DFT-HSE06 predicts that RuAgF6 (#148) (remark: doubtful: the cell may not be fully relaxed) has an electron effective mass m* of 4.14 mₑ.